| formula | symmetry | case | theory | ΔHf [eV atom⁻¹] |
|---|---|---|---|---|
| BaPbZn2Sb2F2 | #99 | 1 + 1 superlattice | PET-MAD-S 1.6 (machine-learned potential) | -1.5 |